Simulation summary

Meep, on r²SCAN run on Ni3P (P-3c1) finished: wire-grid polarisation extinction ratio for 193 nm light = 29.7 dB, wire-grid polarizer transmittance at 193 nm = 27 %
r²SCAN+rVV10 run on C16H26Cl4N2O8Pt (P-1) finished: atomisation energy per atom including spin-orbit effects = 4.42 eV atom⁻¹
HSE06 + SOC run on Sn2P2S6 (R-3), conduction-band electrons finished: thermoelectric power (TEP) at 600 K with doping of 1e+18 per cubic centimetre = -698 μV K⁻¹, thermoelectric power (TEP) at 600 K with doping of 1e+19 per cubic centimetre = -499 μV K⁻¹, thermoelectric power (TEP) at 600 K with doping of 1e+20 per cubic centimetre = -301 μV K⁻¹, thermoelectric power (TEP) at 600 K with doping of 1e+21 per cubic centimetre = -110 μV K⁻¹
r²SCAN shifted to the HSE06 gap run on In5Bi3S12 (C2/m) finished: computed absorption edge offset above E_g = 0.31 eV, direct-transition absorption onset at α = 10 × 10⁴ cm⁻¹ = 2.84 eV, α_dir(589 nm) = 0.00 per μm, ideal solar cell efficiency for a 0.5 μm thick absorber with direct absorption only = 14.0 %
DFT (PBEsol) run on MoTi (I4/mmm) finished: density of states within about 0.2 eV of the Fermi energy = 1.297 states/eV per atom
DFT (r2SCAN) run on Mn0.75Ta0.25CoGe (Pnma), random alloy finished: atomic volume = 13.4 Å3/atom
DFT (r2SCAN) run on TcSrO3 (Pnma) finished: 1D u_rms(Sr) at 298 K = 0.082 Å, 1D u_rms(Tc) at 298 K = 0.051 Å, 1D u_rms(O) at 298 K = 0.086 Å
PBEsol+U run on CuNb2O6 (P-1) (remark: not the ground state) finished: magnetic moment = 0.11 μ_B/atom
r²SCAN with HSE06 band edges run on BaSi7N10 (Pc), C on N's site, site 2a at 0.46 0.46 0.15 (remark: further charges may be stable) finished: 0–0 transition energy for electron capture starting from charge state 0 = 3.21 eV, structural relaxation energy after a defect of charge 0 captures an electron = 0.87 eV, average phonon energy ⟨ħω⟩ for electron trapping at a defect of charge 0 = 95 meV, lower-bound estimate of the Huang–Rhys parameter S for electron trapping in charge state 0 = 9.2, classical electron capture barrier ΔE_b (initial charge 0) = 1.55 eV, vertical emission energy for radiative electron capture by the 0 state = 2.33 eV
DFT (PBEsol) run on Co2Pt3 (Cmmm) finished: formation energy = -0.03 eV atom⁻¹
HSE06 + SOC run on Ba3RhC3N3 (P6_3/m), hole carriers finished: thermoelectric power (TEP) at 900 K with doping of 1e+18 per cubic centimetre = 212 μV K⁻¹, thermoelectric power (TEP) at 900 K with doping of 1e+19 per cubic centimetre = 543 μV K⁻¹, thermoelectric power (TEP) at 900 K with doping of 1e+20 per cubic centimetre = 357 μV K⁻¹, thermoelectric power (TEP) at 900 K with doping of 1e+21 per cubic centimetre = 154 μV K⁻¹
r²SCAN+rVV10 run on C2H12FeN10O6 (P-1) finished: K_0 = 28 GPa
DFT (r2SCAN) run on Sn3Ir2Ca2 (C2/m) finished: D(E_F) with spin-orbit interaction = 0.36 per eV per atom
the study of a defect in DD-RSH-CAM (with r²SCAN+rVV10's lattice and size correction) run on ε-InSe, Te substituting for In finished: donor level below the CBM (DD-RSH-CAM) = 0.91 eV, acceptor charge transition level (CTL) of the defect above E_V in DD-RSH-CAM = 0.55 eV, DD-RSH-CAM energy separation between the deepest defect level and the nearer of the VBM and CBM = 0.55 eV
hybrid DFT (HSE06) run on In3NSb2 (I-4m2), (100) surface, 6.3-Å-thick slab (remark: doubtful: it includes the strain energy of another functional's geometry) finished: surface energy per unit area = 0.39 J m⁻²
DFT (r2SCAN) run on ordered LaZn2Ge0.5Si1.5 (P-4m2) finished: modulus of rigidity (G) = 41.7 GPa, modulus of elasticity in tension = 107 GPa, transverse contraction ratio = 0.29, calculated density = 6.06 g/cm³, K = 83.4 GPa, universal anisotropy index A^U = 0.49
r²SCAN+rVV10 run on C12H15ClO3S (C2) finished: C 2p electron count per atom (filled states) = 2.8, centroid of the occupied C 2p PDOS (E_VBM = 0) = -4.90 eV, H 1s electron count per atom (filled states) = 0.7, centroid of the occupied H 1s PDOS (E_VBM = 0) = -5.45 eV, O 2p electron count per atom (filled states) = 4.6, centroid of the occupied O 2p PDOS (E_VBM = 0) = -3.44 eV
DFT (r2SCAN) run on Ni3Pt (Cmcm) (remark: metallic, and in good metals electrons carry most of the heat) finished: bulk modulus divided by modulus of rigidity = 3.05, P-wave velocity V_P = 4.88 km s⁻¹, transverse speed of sound = 2.33 km s⁻¹, average acoustic velocity = 2.62 km s⁻¹, Debye temperature = 341 K, minimal lattice thermal conductivity (k_min) = 1.0 W/(m·K)
r²SCAN with the coupling to phonons run on ScGe2 (Cmcm) finished: Sommerfeld constant γ from r2SCAN = 3.90 mJ/(mol K²)
DFT (PBEsol) run on NbSiSb (P4/nmm) finished: density of states within about 0.4 eV of the Fermi energy = 0.218 states/eV per atom
DFT (r2SCAN) run on CrZnN2 (Pna2_1), (010) surface, outermost layer CrZnN2, subsurface CrZnN2 and N finished: change in distance of the outermost N atoms from the slab midplane on relaxation = -0.07 Å, change in distance of the outermost Zn atoms from the slab midplane on relaxation = -0.21 Å, change in distance of the outermost Cr atoms from the slab midplane on relaxation = -0.06 Å
r²SCAN+U ΔSCF, scaled to measurement run on YKCs2H6 (R-3m) finished: estimated E_abs (Ce³⁺, lowest 4f→5d) = 2.11 eV
DFT (r2SCAN) run on Sc7AsS5 (Cmcm) finished: ρ × λ (worst axis) = 36.7 ×10⁻¹⁶ Ω m², transport spin polarization P_t = 7 %
DFT (r2SCAN) run on PdHf3 (P4/mmm) finished: ε_2^inter(3 eV) = 11, ε_2^inter(5 eV) = 11
DFT (r2SCAN) run on SnZn (P6_3/mmc) finished: ε_2^inter(3 eV) = 9.2, ε_2^inter(5 eV) = 3.2
r²SCAN+rVV10 run on ScSiSe (P4/nmm) finished: atomic volume = 18.6 Å3/atom
r²SCAN+U run on NpCeNa2Cl8 (P-1) finished: E above hull = 59 meV per atom, calculated density = 3.30 g/cm³
DFT (r2SCAN) run on Tl2HgF8 (C2/m) finished: computed VBM–CBM gap = 1.49 eV
DFT (r2SCAN) run on CdO2H2 (Cm) finished: 44 component of the elastic stiffness tensor in Voigt notation = 22.2 GPa, 55 component of the elastic stiffness tensor in Voigt notation = 28.9 GPa, 66 component of the elastic stiffness tensor in Voigt notation = 23.3 GPa, 15 component of the elastic stiffness tensor in Voigt notation = 4.5 GPa, 25 component of the elastic stiffness tensor in Voigt notation = 1.2 GPa, 35 component of the elastic stiffness tensor in Voigt notation = -12.3 GPa
r²SCAN+rVV10 with HSE06 band edges run on ordered Mg0.4Cd0.6Se (I-4m2), antisite Cd on the Se sublattice, 2c site (0, 0.5, 0.25), most favorable growth conditions for this defect finished: formation energy with the Fermi level at midgap = 1.74 eV
DFT (r2SCAN) run on Hf2MoIr (Fm-3m), (331) surface finished: surface energy per unit area = 2.62 J m⁻²
DFT (r2SCAN) run on EuF2 (Fm-3m), (110) surface, ending in EuF2 over EuF2 finished: surface energy per unit area = 0.60 J m⁻²